r2SCAN+rVV10 run on triclinic Gd6IrCl10 (space group P-1), Gd-155 Mossbauer data finished: mean isomer shift against a source in SmPd3 = 0.55 mm/s